Simulation summary

HSE06 + SOC run on orthorhombic BaCaMgTe₃ (#63), hole-type charge carriers finished: Seebeck coefficient S at T = 600 K and doping concentration 1e+18 cm⁻³ = 564 μV K⁻¹, Seebeck coefficient S at T = 600 K and doping concentration 1e+19 cm⁻³ = 370 μV K⁻¹, Seebeck coefficient S at T = 600 K and doping concentration 1e+20 cm⁻³ = 198 μV K⁻¹, Seebeck coefficient S at T = 600 K and doping concentration 1e+21 cm⁻³ = 69 μV K⁻¹
HSE06 + SOC run on hexagonal CuH (cuprous hydride) (#186), hole-type charge carriers finished: Seebeck coefficient S at T = 600 K and doping concentration 1e+18 cm⁻³ = 639 μV K⁻¹, Seebeck coefficient S at T = 600 K and doping concentration 1e+19 cm⁻³ = 442 μV K⁻¹, Seebeck coefficient S at T = 600 K and doping concentration 1e+20 cm⁻³ = 253 μV K⁻¹, Seebeck coefficient S at T = 600 K and doping concentration 1e+21 cm⁻³ = 104 μV K⁻¹
r²SCAN + SOC run on stannite-type CuZn₂GaSe₄, hole-type charge carriers (remark: The undoped crystal's own electrons and holes change the coefficient by 10 μV/K or more up to 10¹⁸ per cm³ at 900 K, and the second set's often at heavier doping and lower temperature too. Those values hang on the gap, and on giving electrons and holes the same relaxation time. r2SCAN usually makes a gap too narrow. HSE06 gives these bands a gap of 1.73 eV) finished: Seebeck coefficient S at T = 600 K and doping concentration 1e+18 cm⁻³ = 660 μV K⁻¹, Seebeck coefficient S at T = 600 K and doping concentration 1e+19 cm⁻³ = 464 μV K⁻¹, Seebeck coefficient S at T = 600 K and doping concentration 1e+20 cm⁻³ = 278 μV K⁻¹, Seebeck coefficient S at T = 600 K and doping concentration 1e+21 cm⁻³ = 132 μV K⁻¹
r²SCAN + SOC run on NiAs-type baria, electron carriers finished: Seebeck coefficient S at T = 600 K and doping concentration 1e+18 cm⁻³ = -617 μV K⁻¹, Seebeck coefficient S at T = 600 K and doping concentration 1e+19 cm⁻³ = -419 μV K⁻¹, Seebeck coefficient S at T = 600 K and doping concentration 1e+20 cm⁻³ = -228 μV K⁻¹, Seebeck coefficient S at T = 600 K and doping concentration 1e+21 cm⁻³ = -82 μV K⁻¹
r²SCAN + SOC run on SrBi2O6 (P-31m), holes (remark: The holes are so heavy that they may hop rather than move in bands, which the calculation assumes) finished: Seebeck coefficient S at T = 600 K and doping concentration 1e+18 cm⁻³ = 844 μV K⁻¹, Seebeck coefficient S at T = 600 K and doping concentration 1e+19 cm⁻³ = 646 μV K⁻¹, Seebeck coefficient S at T = 600 K and doping concentration 1e+20 cm⁻³ = 448 μV K⁻¹, Seebeck coefficient S at T = 600 K and doping concentration 1e+21 cm⁻³ = 252 μV K⁻¹
r²SCAN + SOC run on trigonal AlSiSe₃ (#162), hole-type charge carriers finished: Seebeck coefficient S at T = 600 K and doping concentration 1e+18 cm⁻³ = 730 μV K⁻¹, Seebeck coefficient S at T = 600 K and doping concentration 1e+19 cm⁻³ = 531 μV K⁻¹, Seebeck coefficient S at T = 600 K and doping concentration 1e+20 cm⁻³ = 332 μV K⁻¹, Seebeck coefficient S at T = 600 K and doping concentration 1e+21 cm⁻³ = 132 μV K⁻¹
r²SCAN + SOC run on KZn2(BO3)Br2 (R32), electrons finished: Seebeck coefficient S at T = 600 K and doping concentration 1e+18 cm⁻³ = -480 μV K⁻¹, Seebeck coefficient S at T = 600 K and doping concentration 1e+19 cm⁻³ = -285 μV K⁻¹, Seebeck coefficient S at T = 600 K and doping concentration 1e+20 cm⁻³ = -114 μV K⁻¹
HSE06 + SOC run on tetragonal MgBeSn₂As₄ (#82), hole-type charge carriers finished: Seebeck coefficient S at T = 600 K and doping concentration 1e+18 cm⁻³ = 558 μV K⁻¹, Seebeck coefficient S at T = 600 K and doping concentration 1e+19 cm⁻³ = 363 μV K⁻¹, Seebeck coefficient S at T = 600 K and doping concentration 1e+20 cm⁻³ = 189 μV K⁻¹, Seebeck coefficient S at T = 600 K and doping concentration 1e+21 cm⁻³ = 78 μV K⁻¹
r²SCAN + SOC run on hexagonal LuGaO₃ (#194), hole-type charge carriers finished: Seebeck coefficient S at T = 600 K and doping concentration 1e+18 cm⁻³ = 708 μV K⁻¹, Seebeck coefficient S at T = 600 K and doping concentration 1e+19 cm⁻³ = 510 μV K⁻¹, Seebeck coefficient S at T = 600 K and doping concentration 1e+20 cm⁻³ = 315 μV K⁻¹, Seebeck coefficient S at T = 600 K and doping concentration 1e+21 cm⁻³ = 145 μV K⁻¹
HSE06 + SOC run on tetragonal Mg₃PN (#127), electron carriers finished: Seebeck coefficient S at T = 600 K and doping concentration 1e+18 cm⁻³ = -525 μV K⁻¹, Seebeck coefficient S at T = 600 K and doping concentration 1e+19 cm⁻³ = -330 μV K⁻¹, Seebeck coefficient S at T = 600 K and doping concentration 1e+20 cm⁻³ = -157 μV K⁻¹, Seebeck coefficient S at T = 600 K and doping concentration 1e+21 cm⁻³ = -61 μV K⁻¹
HSE06 + SOC run on cubic Sc₄C₃ (#220), hole-type charge carriers finished: Seebeck coefficient S at T = 600 K and doping concentration 1e+18 cm⁻³ = 501 μV K⁻¹, Seebeck coefficient S at T = 600 K and doping concentration 1e+19 cm⁻³ = 305 μV K⁻¹, Seebeck coefficient S at T = 600 K and doping concentration 1e+20 cm⁻³ = 130 μV K⁻¹
HSE06 + SOC run on cinnabar-type mercury monoxide, electron carriers finished: Seebeck coefficient S at T = 600 K and doping concentration 1e+18 cm⁻³ = -620 μV K⁻¹, Seebeck coefficient S at T = 600 K and doping concentration 1e+19 cm⁻³ = -422 μV K⁻¹, Seebeck coefficient S at T = 600 K and doping concentration 1e+20 cm⁻³ = -224 μV K⁻¹, Seebeck coefficient S at T = 600 K and doping concentration 1e+21 cm⁻³ = -56 μV K⁻¹
HSE06 + SOC run on hexagonal Ba₃Sr₃As₄P₂ (#189), electron carriers finished: Seebeck coefficient S at T = 600 K and doping concentration 1e+18 cm⁻³ = -510 μV K⁻¹, Seebeck coefficient S at T = 600 K and doping concentration 1e+19 cm⁻³ = -315 μV K⁻¹, Seebeck coefficient S at T = 600 K and doping concentration 1e+20 cm⁻³ = -146 μV K⁻¹, Seebeck coefficient S at T = 600 K and doping concentration 1e+21 cm⁻³ = -58 μV K⁻¹
HSE06 + SOC run on K2NiF4-type dicalcium germanate (#139), hole-type charge carriers finished: Seebeck coefficient S at T = 600 K and doping concentration 1e+18 cm⁻³ = 715 μV K⁻¹, Seebeck coefficient S at T = 600 K and doping concentration 1e+19 cm⁻³ = 517 μV K⁻¹, Seebeck coefficient S at T = 600 K and doping concentration 1e+20 cm⁻³ = 321 μV K⁻¹, Seebeck coefficient S at T = 600 K and doping concentration 1e+21 cm⁻³ = 142 μV K⁻¹
r²SCAN + SOC run on tetragonal ErAgS₂ (#109), electron carriers finished: Seebeck coefficient S at T = 600 K and doping concentration 1e+18 cm⁻³ = -426 μV K⁻¹, Seebeck coefficient S at T = 600 K and doping concentration 1e+19 cm⁻³ = -234 μV K⁻¹, Seebeck coefficient S at T = 600 K and doping concentration 1e+20 cm⁻³ = -96 μV K⁻¹, Seebeck coefficient S at T = 600 K and doping concentration 1e+21 cm⁻³ = -93 μV K⁻¹
r²SCAN + SOC run on monoclinic LiBaAlF₆ (#14), electron carriers finished: Seebeck coefficient S at T = 600 K and doping concentration 1e+18 cm⁻³ = -513 μV K⁻¹, Seebeck coefficient S at T = 600 K and doping concentration 1e+19 cm⁻³ = -317 μV K⁻¹, Seebeck coefficient S at T = 600 K and doping concentration 1e+20 cm⁻³ = -139 μV K⁻¹